Computed values

Q: What does r2SCAN+rVV10 give for the YZn(110)/Ba2Nb5O9(001) interface?
A: The W_sep is 1.87 J/m2, the shortest nearest-neighbor distance across the interface is 2.28 angstrom and the work function difference (YZn minus Ba2Nb5O9) is 0.658 eV.

Task: estimate the HSE06 result for NaNbO3 (space group P4mm).
Answer: calculated density 4.414 g/cc, average distance from each atom to its closest neighbor 2.022 angstrom, a-axis lattice constant 3.902 angstrom, cell parameter along the c axis 4.049 angstrom and average distance between Na and its 12 nearest neighbours 2.812 angstrom
In the lab, NaNbO3 (lueshite, Pbcm) shows a density of 4.44 g/cm³.

Q: What does r2SCAN give for the (010) surface of BaLa5Sb6 (space group C2/m) (20.8 Å film) (remark: doubtful: the cells may differ in a second way, such as a distortion that only some of them made, so their differences needn't come from the stated change)?
A: The vacuum work function is 3.52 eV.

Task: estimate the HSE06+D3 result for TeSe2 (space group C2, monoclinic) (uniaxial strain ε = -2% along [010]).
Answer: lowest ω_opt(Γ) (< 0 if imaginary) 97.54 cm⁻¹

Q: What does r2SCAN+rVV10 give for the (100) surface of Al2SeS2 (space group I41md, tetragonal) (top layer Al, then a half layer of S and Al2Se2S2, from the bulk band edges)?
A: The E_vac − E_VBM is 6.23 eV.

Q: What does r2SCAN+rVV10 and r2SCAN give for ordered Hg0.5Cd0.5S (space group Pna21, orthorhombic) (remark: signs depend on the cell's orientation)?
A: The e15 is 0.31 C m⁻², the e24 is 0.28 C m⁻², the e31 is 0.37 C m⁻², the e32 is 0.37 C m⁻² and the e33 is -0.61 C m⁻².

Q: What does vdW-DF-cx give for Bi2Ge2Se5 (space group P-3m1, trigonal)?
A: The calculated density is 6.95 g/cc and the formation energy ΔEcp relative to the most competing phases is 8 meV atom⁻¹.

Task: estimate the r2SCAN result for Al4CuFe3 (space group P4/mmm, tetragonal).
Answer: G-modulus 78 GPa and modulus of elasticity 196 GPa